First-principles data

Compound; Space group; Functional; Highest zone-centre phonon wavenumber with the longitudinal-optical (LO) correction [cm^-1]
HoVO3; Pnma; r²SCAN+U, with HSE06's ε∞; 740